First-principles data

Q: What does r2SCAN meta-GGA give for Pt6Pd5Hf [P2/m]?
A: The Bader partial charge averaged over Hf sites is 1.98 e, the Bader partial charge averaged over Pd sites is 0.02 e and the Bader partial charge averaged over Pt sites is -0.35 e.

Q: What does r²SCAN+rVV10 with HSE06 band edges give for N on Te's site in HgCd7Te8 [F-43m] (site 16e at 0.38 0.38 0.38, in the growth that favours it most)?
A: The energy of defect formation with the Fermi level at the gap centre is 3.56 eV.

Task: estimate the r²SCAN+rVV10 with HSE06 band edges result for tetragonal Bi2O2Se(112) on top of hexagonal MoSe2(0001).
Answer: valence band discontinuity ΔEv (positive if higher in the film) 0.0185 eV

Q: What does r²SCAN+rVV10 give for SnTe5 [C2/m]?
A: The EFG Vzz (Sn) is 0.89 ×10²¹ V/m² and the EFG asymmetry parameter η at the Sn site is 0.21.

Task: estimate the HISS result for the ordered In0.5Al0.5P0.5Sb0.5(11-20) surface [P3m1] (10.6 Å film).
Answer: surface ionisation energy 5.32 eV

Q: What does r2SCAN meta-GGA give for PuCdF5 [C2/c]?
A: The E_hull is 125 meV/atom, the cohesive energy per atom is 4.58 eV/atom, the density ρ is 5.93 g/cm³ and the formation energy per atom including spin-orbit coupling is -3.299 eV/atom.

Task: estimate the r2SCAN meta-GGA result for La2Bi2O7 [Fd-3m].
Answer: density ρ 7.69 g/cm³, energy above the convex hull of competing phases 58 meV/atom, cohesive energy per atom 5.21 eV/atom and total DOS at the Fermi energy 0.47 per eV per atom

Task: estimate the r2SCAN meta-GGA result for Sn2LiK4N3 [P31m].
Answer: formation energy -0.02 eV/atom

Q: What does PET-OMat-S (machine-learned potential) give for Pb7La3 [Cmmm]?
A: The bulk modulus K is 43 GPa.

Q: What does r2SCAN meta-GGA give for La2Pd6Al [P-3m1] (remark: metallic, and in good metals electrons carry most of the heat)?
A: The K/G is 2.95, the P-wave velocity VP is 4.28 km s⁻¹, the transverse elastic wave velocity vt is 2.07 km s⁻¹, the average acoustic velocity is 2.32 km s⁻¹, the θ_Debye is 259 K and the minimum lattice contribution to the thermal conductivity is 0.66 W m-1 K-1.

Task: estimate the r2SCAN meta-GGA result for SnIrBa [C2/m].
Answer: shear modulus 21.9 GPa, elastic modulus (E) 55.4 GPa, Poisson ratio (ν) 0.27, density ρ 8.63 g/cm³, B 37.7 GPa and elastic anisotropy (universal index) 1.8

Q: What does r²SCAN+rVV10 with HSE06 band edges give for the point defect Si_{i} in 2H-molybdenum(IV) sulfide [P6_3/mmc] (in the growth that favours it most)?
A: The formation energy at the VBM for charge state +2 is 1.96 eV, the formation energy at the VBM for charge state +1 is 2.77 eV and the formation energy at the VBM for charge state -2 is 6.27 eV.

Task: estimate the r2SCAN meta-GGA result for Al2AgSc2 [P4/mbm].
Answer: elastic modulus c11 131 GPa, elastic modulus c12 68.8 GPa, elastic modulus c13 59.6 GPa, elastic modulus c33 120 GPa, elastic modulus c44 71.2 GPa and elastic modulus c66 56.3 GPa

Q: What does r²SCAN+U give for BaSr2Y2Cu2PtO10 [Cm]?
A: The formation energy is -2.50 eV/atom.

Q: What does r²SCAN shifted to the HSE06 gap give for Sr2Cu(OH)6 (strontium hexahydroxocuprate(II)) [P2_1/c]?
A: The direct absorption edge (α = 1 μm⁻¹) is 4.43 eV, the calculated absorption threshold measured from the band-gap energy is 0.05 eV, the direct absorption edge (α = 10 μm⁻¹) is 6.23 eV, the linear absorption coefficient (direct transitions, 589 nm) is 0.00 per μm and the η_max of an ideal 0.5 μm thick solar cell (direct transitions only) is 0.0 %.

Task: estimate the r²SCAN + SOC result for BaCrP2O8 [P-3].
Answer: mL(Cr) with spins along the c direction -0.024 Bohr magnetons

Q: What does r2SCAN meta-GGA give for Cu4PdSb [F-43m]?
A: The formation energy is -0.01 eV/atom.

Q: What does r²SCAN+rVV10 give for (H3O)2C2O2N8 [C2/m]?
A: The effective mass of electrons at an angle of 9° to the crystallographic a axis is 1.4 mₑ, the electron effective mass me* at 9° from the (001) normal is 3.5 mₑ and the electron m* (∥ b) is 4.0 mₑ.

Task: estimate the r2SCAN meta-GGA result for Pt5AuZn6 [Cmmm].
Answer: average atomic basin volume of platinum from Bader analysis 18.4 Å³, average atomic basin volume of gold from Bader analysis 18.4 Å³ and average atomic basin volume of zinc from Bader analysis 10.3 Å³

Task: estimate the r²SCAN with hybrid band edges result for an a-B0.8Hf0.2O1.6/GaN gate stack (remark: a learned potential made the glass; this method failed a lab check: barrier for electrons).
Answer: conduction band discontinuity (insulator relative to the semiconductor) 4.123 eV

Q: What does r2SCAN meta-GGA give for SrZrO3 (strontium zirconium oxide) [Pnma] (at 600 K)?
A: The cubic anharmonic force as a percentage of the harmonic force at classical thermal displacements is 20, the percent of heat-carrying phonon scattering due to four-phonon processes is 18 and the percentage contribution of tunneling to thermal conductivity is 34.

Q: What does r2SCAN meta-GGA give for Pd9SrAs2 [I4_1/amd]?
A: The R(450 nm) is 58 %, the R(550 nm) is 63 %, the R(633 nm) is 61 % and the R(650 nm) is 61 %.

Q: What does r2SCAN meta-GGA give for Y6N5 [C2/m]?
A: The shear modulus is 102 GPa and the elastic modulus (E) is 247 GPa.

Task: estimate the HSE06 + SOC result for holes in SrCa5S6 [C2/m].
Answer: maximum power factor divided by relaxation time at 300 K with a Seebeck coefficient magnitude of at least 100 μV/K 8.1 ×10¹⁰ W/(m K² s)

Task: estimate the r2SCAN meta-GGA result for Cr5Ge3C [P6_3/mcm].
Answer: number of electrons in occupied 3d states per Cr atom 5.1, barycentre of the filled part of the Cr 3d band referenced to the Fermi energy -2.29 eV, number of electrons in occupied 4s states per Ge atom 1.3, barycentre of the filled part of the Ge 4s band referenced to the Fermi energy -9.63 eV, number of electrons in occupied 4p states per Ge atom 3.0 and barycentre of the filled part of the Ge 4p band referenced to the Fermi energy -3.91 eV

Task: estimate the HSE06 hybrid DFT result for Co3Li4OF11 [P1].
Answer: calculated energy band gap 3.35 eV

Task: estimate the evGW@r²SCAN result for PbAg2SiO4 [I-4] (at 16 GPa).
Answer: calculated smallest valence-to-conduction band gap at the same k-point 2.385 eV

Q: What does r2SCAN meta-GGA give for Pt7La2 [R-3m]?
A: The NN Pt–Pt separation is 2.71 Å and the shortest La–Pt distance is 3.10 Å.

Q: What does r2SCAN meta-GGA give for Na2CeAg2S4 [C2/m]?
A: The E_hull is 31 meV/atom, the cohesive energy per atom is 3.84 eV/atom and the density ρ is 4.36 g/cm³.

Task: estimate the r²SCAN+rVV10 result for BiYOS2 [P4/nmm] (at 300 K).
Answer: cubic anharmonic force as a percentage of the harmonic force at classical thermal displacements 18, percent of heat-carrying phonon scattering due to four-phonon processes 7 and percentage contribution of tunneling to thermal conductivity 6

Q: What does PET-OMat-S (machine-learned potential) give for CuPt4 [I4/mmm]?
A: The Hill-averaged shear modulus GH is 56.72 GPa, the E_VRH is 156.4 GPa, the elastic stiffness constant C11 is 336.6 GPa, the elastic stiffness constant C12 is 136.4 GPa, the elastic stiffness constant C13 is 186.2 GPa and the elastic stiffness constant C33 is 245.6 GPa.

Task: estimate the r2SCAN meta-GGA result for ordered Hf0.5Zr0.5CoZn [Amm2] (+4.5% shear strain between [010] and [100]).
Answer: ⟨dNN⟩ 2.530 Å, shortest Zr–X distance (X in the first shell) 2.641 Å and longest center-to-vertex distance in the Zr coordination polyhedron 3.380 Å